Computed values

We ran r2SCAN+U on LaNiPoO6 in C2, no. 5 and found that its formation energy relative to the convex hull is 47 meV atom⁻¹, its crystal density is 6.69 g/cm3 and its formation energy per atom including spin-orbit coupling is -1.647 eV per atom.
When C5H9NO5Rh in P-1, no. 2 is calculated with r2SCAN+rVV10, the formation energy relative to the convex hull is 201 meV atom⁻¹, the crystal binding energy relative to isolated atoms is 4.58 eV per atom and the crystal density is 2.25 g/cm3.
When Rb4Ce3ScSe8 in R-3m is calculated with r2SCAN+rVV10, the formation energy relative to the convex hull is 21 meV atom⁻¹, the crystal binding energy relative to isolated atoms is 4.60 eV per atom and the crystal density is 4.74 g/cm3.
When RaCr2(P2O7)2 in P-1 is calculated with r2SCAN+U, the formation energy relative to the convex hull is 0.0 meV atom⁻¹, the crystal density is 3.98 g/cm3 and the formation energy per atom including spin-orbit coupling is -2.651 eV per atom.